Formula & Space group & Theory & Energy lowering from the most stable collinear to a spiral spin structure [meV per magnetic atom] & Angular deviation δθ from collinearity for the nearest twisted spin pair in the magnetic spiral [°] & Magnitude of the spin-spiral wave vector q [° per nm] \\
\hline
Cu3Mo2O8(OH)2 & P-1 & r2SCAN+U & 0.0 & 0.00 & 0 \\